Calculated properties

When SnSSe (R3m) (on the lattice of WSSe) is calculated with rVV10 (remark: doubtful: a control may not isolate what it is meant to, or may not be quite as described), the mean distance to the nearest neighbour is 2.595 Å and the mean distance from the Sn site to its 6 nearest neighbours is 2.844 Å.

When Fm-3m triiron silicide (110) deposited on I4/mmm terbium oxytelluride (103) is calculated with r2SCAN+rVV10, the shortest distance across is 2.00 Å and the interface dipole is 1.75 eV.

We ran r2SCAN on Bi15Sc16MoS48 (R3) and found that its density is 4.80 g/cm³, its energy above competing phases is 58 meV/atom and its cohesive energy is 4.35 eV/atom.

When CeTcH4 (Ama2) is calculated with HSE06, the theoretical least direct gap is 2.11 eV.